Simulation summary

| crystal | symmetry | method | convex hull distance ΔE_hull [meV/atom] | crystal binding energy relative to isolated atoms [eV atom⁻¹] | density [g/cm³] |
|---|---|---|---|---|---|
| Cs3RhH6 | Fm-3m | r2SCAN | 0.0 | 2.54 | 4.46 |